{"compound": "InAs/GaSb(001) heterojunction", "method": "DFT (r2SCAN)", "valence band offset (InAs less GaSb) [eV]": -0.40, "conduction band offset (InAs less GaSb) [eV]": -0.78}